Simulation summary

Within r²SCAN, CrCeB4 in Pbam is found to have a slope of ln(magnetic moment) vs. ln(volume) of 3.06 and a bulk modulus (K) of 196 GPa.

CdCu2GeTeS3 in Cm was studied in r²SCAN, where its bandgap temperature coefficient dE_g/dT at 300 K equals -0.27 meV/K, its energy gap shift due to zero-point motion equals -65 meV, its band gap renormalization at 300 K equals -113 meV, its change in band gap from 0 to 300 K equals -48 meV and its average electronic contribution to the dielectric constant equals 9.60.

Within r²SCAN, PbRbO2 in P-1 is found to have a distance to the convex hull of 0.0 meV per atom, a cohesive energy Ec of 3.64 eV per atom, a ρ of 6.85 g/cm3 and a DFT+SOC formation energy of -1.278 eV per atom.

Within r2SCAN+D3(BJ), digallium pentatelluride in Cmc2_1 (remark: doubtful) is found to have a hole conductivity effective mass (directional harmonic mean) of 0.496 m_0.

Ga2ZnPtBa in I-4m2 was studied in HSE06, where its calculated Eg equals 0.00 eV.

Within r²SCAN, a (010)-oriented Mg2OSe surface in Pmmn (terminated by Mg2OSe over Mg2OSe) is found to have a γ_surf of 0.99 J m⁻².

PbPd6Sc in P4/mmm was studied in r²SCAN, where its interband part of Im ε(ω) at a photon energy of 0.5 eV equals 22, its interband part of Im ε(ω) at a photon energy of 0.75 eV equals 22, its interband part of Im ε(ω) at a photon energy of 1 eV equals 28, its interband part of Im ε(ω) at a photon energy of 1.25 eV equals 35, its interband part of Im ε(ω) at a photon energy of 1.5 eV equals 32 and its interband part of Im ε(ω) at a photon energy of 2 eV equals 30.

Within r2SCAN+U+rVV10, VNbO5 in P2_1/c (remark: without LO-TO splitting) is found to have a maximum zone-center phonon frequency (no LO-TO splitting) of 1039 1/cm.

In2Ni4Mg3 in P-3m1 was studied in r²SCAN, where its CIE 1976 lightness equals 70, its a* value equals 5, its CIE 1976 b* coordinate equals -2 and its C* (CIELAB color) equals 5.

Within GGA-PBEsol, Al2NiIr2FeTi2 in P-4m2 is found to have a stiffness matrix element C33 of 294.1 GPa, a stiffness matrix element C44 of 127.3 GPa, a Voigt-Reuss-Hill Poisson ratio ν_VRH of 0.316, an aggregate compressional wave velocity VP of 5.814 km/s, a polycrystalline transverse sound velocity of 3.015 km/s and a Debye temperature ΘD from the average sound velocity of 425.5 K.

Within r²SCAN, CdTa on amorphous HfO2 (remark: a learned potential made the glass) is found to have a Φm,vac (separated metal slab) of 3.83 eV and an unrelaxed work of adhesion of 0.933 J m⁻².

Within G0W0+BSE, KCuF2 in R-3m is found to have an electron–hole binding energy of the lowest direct excitonic state of 3.099 eV and a 589 nm refractive index with excitonic contributions included of 1.548.